Calculated properties

Crystal  Symmetry  Method  Seebeck tensor component Saa at 900 K without doping [μV K⁻¹]  Intrinsic Scc(900 K) [μV K⁻¹]
LaTeF  P6_3/mmc, hexagonal  HSE06+SOC  -197  -537